Calculated properties

| formula | space group | system | method | electron mobility from full matrix elements [cm²/(V s)] |
|---|---|---|---|---|
| delafossite AgAlO2 | #166 | carriers: electrons | full matrix elements in PBEsol, on HSE06's bands | 140 |